anisotropic Eliashberg theory in r2SCAN gives PrRe₂Si₂ (#74) a T_c (anisotropic Eliashberg, r2SCAN) of 0.0 K.